DFT results

With the study of a defect (r2SCAN+rVV10, along one configuration coordinate), we obtain for B on the C site (BC) in 4H-silicon carbide a room-temperature width of the acceptor's emission band of 0.34 eV and a defect's Huang-Rhys factor of 2.5.